* Sc5BiSiSe3S2 (space group Cm): r²SCAN atomic volume 21.9 Å³/atom